Simulation summary

G0W0@r2SCAN (with r2SCAN's spin-orbit coupling added) predicts that MgMoN2 in P63/mmc has a calculated least direct gap by G0W0 with spin-orbit coupling of 2.17 eV and a calculated excess of the least direct gap over the band gap by G0W0 with spin-orbit coupling of 0.90 eV.

G0W0@r2SCAN (with r2SCAN's spin-orbit coupling added) gives MgSb2O4 in P42/mbc a calculated least direct gap by G0W0 with spin-orbit coupling of 4.23 eV and a calculated excess of the least direct gap over the band gap by G0W0 with spin-orbit coupling of 0.00 eV.

G0W0@r2SCAN (with r2SCAN's spin-orbit coupling added) predicts that Ca3Ga3TaSi2O14 in P321 has a calculated least direct gap by G0W0 with spin-orbit coupling of 6.86 eV and a calculated excess of the least direct gap over the band gap by G0W0 with spin-orbit coupling of 0.05 eV.

G0W0@r2SCAN gives tetragonal V2O5 in P4/n a calculated least direct gap by G0W0 with spin-orbit coupling of 2.63 eV and a calculated excess of the least direct gap over the band gap by G0W0 with spin-orbit coupling of 0.00 eV.

G0W0@r2SCAN (with r2SCAN's spin-orbit coupling added) gives rhombohedral AlSiTe in R-3m a calculated least direct gap by G0W0 with spin-orbit coupling of 2.18 eV and a calculated excess of the least direct gap over the band gap by G0W0 with spin-orbit coupling of 0.39 eV.